DFT results

Q: What does r²SCAN give for trigonal palladium iridium fluoride (PdIr2F9) (P321)?
A: The Cv (T = 50 K) is 59 J/(mol K), the Cv (T = 100 K) is 130 J/(mol K), the Cv (T = 200 K) is 211 J/(mol K), the Cv (T = 298 K) is 248 J/(mol K), the Cv (T = 600 K) is 284 J/(mol K) and the Cv (T = 1000 K) is 294 J/(mol K).

Task: estimate the r2SCAN+rVV10 result for cubic Ba4SiP4 (P-43n).
Answer: Cv (T = 50 K) 83.7 J/(mol K), Cv (T = 100 K) 146.7 J/(mol K), Cv (T = 200 K) 194.4 J/(mol K), Cv (T = 298 K) 208.8 J/(mol K), Cv (T = 600 K) 220.5 J/(mol K) and Cv (T = 1000 K) 223.2 J/(mol K)

Task: estimate the r²SCAN result for tetragonal strontium rhodium silicide (SrRh4Si3) (P4/mmm).
Answer: Cv (T = 50 K) 37.6 J/(mol K), Cv (T = 100 K) 98.4 J/(mol K), Cv (T = 200 K) 157.6 J/(mol K), Cv (T = 298 K) 178.4 J/(mol K), Cv (T = 600 K) 193.6 J/(mol K) and Cv (T = 1000 K) 197.6 J/(mol K)

Task: estimate the r2SCAN+rVV10 result for rhombohedral bismuth tungsten oxide (Bi6WO12) (R-3).
Answer: Cv (T = 50 K) 110 J/(mol K), Cv (T = 100 K) 218 J/(mol K), Cv (T = 200 K) 340 J/(mol K), Cv (T = 298 K) 397 J/(mol K), Cv (T = 600 K) 450 J/(mol K) and Cv (T = 1000 K) 466 J/(mol K)

Q: What does r²SCAN give for Sr-celsian (strontium aluminosilicate) (SrAl2Si2O8) (C2/c)?
A: The Cv (T = 50 K) is 36 J/(mol K), the Cv (T = 100 K) is 86 J/(mol K), the Cv (T = 200 K) is 160 J/(mol K), the Cv (T = 298 K) is 209 J/(mol K), the Cv (T = 600 K) is 280 J/(mol K) and the Cv (T = 1000 K) is 307 J/(mol K).

Q: What does r²SCAN give for monoclinic manganese rhodium titanium selenide (MnRhTiSe4) (Cm)?
A: The Cv (T = 50 K) is 53.9 J/(mol K), the Cv (T = 100 K) is 116.2 J/(mol K), the Cv (T = 200 K) is 155.4 J/(mol K), the Cv (T = 298 K) is 165.2 J/(mol K), the Cv (T = 600 K) is 172.2 J/(mol K) and the Cv (T = 1000 K) is 173.6 J/(mol K).

Q: What does r2SCAN+U give for trigonal strontium zinc vanadium fluoride (SrZnVF6) (P312)?
A: The Cv (T = 50 K) is 43.2 J/(mol K), the Cv (T = 100 K) is 101.7 J/(mol K), the Cv (T = 200 K) is 169.2 J/(mol K), the Cv (T = 298 K) is 195.3 J/(mol K), the Cv (T = 600 K) is 216.9 J/(mol K) and the Cv (T = 1000 K) is 221.4 J/(mol K).

Q: What does r2SCAN+U+rVV10 give for FeF4 (P21/c)?
A: The Cv (T = 50 K) is 19.0 J/(mol K), the Cv (T = 100 K) is 48.0 J/(mol K), the Cv (T = 200 K) is 83.5 J/(mol K), the Cv (T = 298 K) is 100.0 J/(mol K), the Cv (T = 600 K) is 117.0 J/(mol K) and the Cv (T = 1000 K) is 122.0 J/(mol K).